Calculated properties

Formula  Symmetry  Case  Method  Remark  Result
C7H3AgN2O6  P21/c  (001) surface, ending in O over Ag, from the bulk band edges  HSE  -  surface ionisation energy 6.97 eV
Pb2ZrTiO6  P4mm  Co-for-Zr substitution, in the growth that favours it most  r²SCAN with HSE06 band edges  further charges may be stable  defect formation energy E^f for a mid-gap Fermi level 0.37 eV
amorphous Sb38Ge19Ag13Te30  -  -  r²SCAN+rVV10  a learned potential made the glass; its conductivities tend to be high  k_min(300 K) in the Cahill-Pohl model 0.32 W/(m K); high-temperature limit of the Cahill-Pohl minimum thermal conductivity 0.33 W/(m K); longitudinal sound speed cL 2.69 km s⁻¹; transverse sound velocity 1.46 km s⁻¹
zircon ScVO4  -  Mo-for-vanadium substitution  HSE  further charges may be stable  PL FWHM (300 K, hole capture, initial charge 0) 0.77 eV